crystal & symmetry & theory & unit cell volume (Z = 1) [Å³] \\
\hline
Pd3FePt4 & P4/mmm & HSE & 118.7 \\